First-principles data

Q: What does DFT-PBEsol give for HfPdSi (Pnma)?
A: The unit cell volume (12 atoms) is 189.1 Å³.

Q: What does DFT-PBEsol give for Ag₂VCl₅Br (I4mm)?
A: The cell volume V (Z = 2) is 518.4 Å³.

Task: estimate the rVV10 result for Pt₃TeS₂Se₃ (Cm).
Answer: unit cell volume (18 atoms) 392.6 Å³

Q: What does r2SCAN+U give for CuBe₃AlO₅ (R3m)?
A: The unit cell volume (hexagonal axes) is 240.0 Å³, the number of formula units Z is 3 and the volume per atom is 8.000 Å³.

Q: What does DFT-PBEsol give for Zr4Cu3AuIn4 (P-43m)?
A: The cell volume V (12 atoms) is 240.6 Å³.

Q: What does r2SCAN+D4 give for LuTeBr (C2/m)?
A: The conventional cell volume (36 atoms) is 1232 Å³.

Q: What does MACE-MPA-0 (machine-learned potential) give for TaNb₂Sb₃ (I4₁md)?
A: The unit cell volume is 516.5 Å³, the number of atoms in the cell is 24 and the volume per atom is 21.52 Å³.

Q: What does DFT-r2SCAN give for Ta₂Fe₃Ge (P6₃/mmc)?
A: The unit cell volume (Z = 2) is 163.6 Å³.

Task: estimate the PET-OMat-S (machine-learned potential) result for FePd₅ (Cmmm).
Answer: cell volume V 178.4 Å³ and number of atoms in the cell 12

Task: estimate the PET-OMat-S (machine-learned potential) result for FePt₂ (I4/mmm).
Answer: cell volume (Z = 2) 87.11 Å³

Q: What does DFT-r2SCAN give for Ba3Hf2SnO9 (Immm)?
A: The cell volume (Z = 4) is 864.0 Å³ and the volume per atom is 14.40 Å³.

Task: estimate the DFT-r2SCAN result for Ta₄ZnC₂P (P6̄m2).
Answer: unit cell volume (Z = 1) 111.0 Å³ and volume per atom 13.88 Å³